DFT results

With GGA-PBEsol, we obtain for InBi (indium monobismuthide) (space group P4/nmm, tetragonal) a cell volume (4 atoms) of 116.8 Å³ and a volume per atom of 29.19 Å³.

With rev-vdW-DF2, we obtain for GaGe2SbTe5 (space group P3m1, trigonal) a cell volume of 255.5 Å³, a number of formula units Z of 1 and a volume per atom of 28.39 Å³.

With r²SCAN, we obtain for MoSiTi2 (space group P42/mmc, tetragonal) a unit cell volume (8 atoms) of 119.5 Å³.

With PBE+D3(BJ), we obtain for B5InN4P2 (space group P3m1, trigonal) a unit cell volume of 135.9 Å³, a number of atoms in the cell of 12 and a volume per atom of 11.33 Å³.

With PBE+U, we obtain for Li4Mn3O8 (space group R-3m, rhombohedral) a volume of the unit cell (hexagonal axes) of 433.4 Å³ and a number of formula units Z of 3.

Calculations on Sc(NO3)2(OH)·3H2O (space group P-1, triclinic) with r²SCAN+rVV10 yield a volume of the conventional unit cell of 378.0 Å³ and a number of formula units Z of 2.

With WC, we obtain for AuCdCuZn (space group F-43m, cubic) a unit cell volume of 244.6 Å³ and a number of formula units Z of 4.

Calculations on N2NiRa2 (space group I4/mmm, tetragonal) with r²SCAN yield a volume of the conventional unit cell of 232.5 Å³ and a number of atoms in the cell of 10.

Calculations on AgCuGa2Se2Te2 (space group C2, monoclinic) with GGA-PBEsol yield a volume of the unit cell of 408.3 Å³, a number of atoms in the cell of 16 and a volume per atom of 25.52 Å³.

Calculations on InN2Sc (space group P3m1, trigonal) with GGA-PBE yield a volume of the conventional unit cell (4 atoms) of 61.79 Å³.

With GGA-PBEsol, we obtain for Zn5SSe4 (space group I-4) a cell volume V of 433.7 Å³ and a number of formula units Z of 2.

Calculations on AsCuSr (space group P-6m2, hexagonal) with r²SCAN yield a unit cell volume (Z = 1) of 67.32 Å³.

With r²SCAN+rVV10, we obtain for AgLa3Se7Si (space group P63, hexagonal) a cell volume (Z = 2) of 617.0 Å³.

With PET-OMat-S (machine-learned potential), we obtain for N6ScY2Zr3 (space group C2/m, monoclinic) a unit cell volume (24 atoms) of 306.7 Å³.

Calculations on LiNOZr (space group Pmmn, orthorhombic) with OFR2 yield a conventional cell volume of 86.35 Å³ and a number of atoms in the cell of 8.

Calculations on Ba2O6TaTl (space group Fm-3m, cubic) with SevenNet-l3i5 (machine-learned potential) yield a cell volume (40 atoms) of 623.0 Å³.

Calculations on AgLa3Ru2 (space group P4/mmm, tetragonal) with r²SCAN yield a cell volume V of 144.8 Å³ and a number of atoms in the cell of 6.

With HSE, we obtain for BaIn2Te4 (space group I422, tetragonal) a cell volume (14 atoms) of 536.0 Å³.

Calculations on Ta2CrRu (space group P4/mmm) with optB86b-vdW yield a conventional cell volume of 60.37 Å³ and a number of atoms in the cell of 4.

With LDA, we obtain for orthorhombic dinickel germanide a cell volume V (Z = 4) of 133.6 Å³.

With r²SCAN, we obtain for Co2In9 (space group P21/c, monoclinic) a conventional cell volume (22 atoms) of 463.8 Å³.

Calculations on Al4SrZn6 (space group P-6m2, hexagonal) with r²SCAN yield a volume of the conventional unit cell of 197.4 Å³ and a number of formula units Z of 1.

Calculations on As4GaIn4N (space group I4/m, tetragonal) with PET-MAD-S 1.6 (machine-learned potential) yield a unit cell volume of 403.9 Å³ and a number of atoms in the cell of 20.

With TM, we obtain for Au6CdPd (space group I4/mmm, tetragonal) a unit cell volume of 271.9 Å³ and a number of atoms in the cell of 16.

With mBEEF, we obtain for BaHHgP (space group P4/nmm, tetragonal) a unit cell volume (8 atoms) of 182.1 Å³ and a volume per atom of 22.76 Å³.

With r²SCAN+rVV10, we obtain for CsH (caesium hydride) (space group Cmcm, orthorhombic) a unit-cell volume of 225.4 Å³ and a number of atoms in the cell of 8.

Calculations on Hf2Al (space group P63/mmc) with SevenNet-l3i5 (machine-learned potential) yield a volume of the unit cell of 119.2 Å³ and a number of atoms in the cell of 6.

Calculations on X2-lutetium monosilicate with r²SCAN yield a unit cell volume of 825.0 Å³, a number of formula units Z of 8 and a volume per atom of 12.89 Å³.

With mBEEF, we obtain for Mg2SnSiN4 (space group I-4) a unit cell volume of 193.9 Å³ and a number of atoms in the cell of 16.

With LDA, we obtain for CrMnO8V2 (space group C2/m, monoclinic) a cell volume V of 265.3 Å³, a number of atoms in the cell of 24 and a volume per atom of 11.06 Å³.

With revTPSS, we obtain for Nd3Si4Zn4 (space group Immm, orthorhombic) a unit cell volume of 416.9 Å³ and a number of formula units Z of 2.

Calculations on BN (boron nitride) (space group P63/mmc, hexagonal) with r²SCAN yield a volume of the conventional unit cell (4 atoms) of 37.32 Å³ and a volume per atom of 9.330 Å³.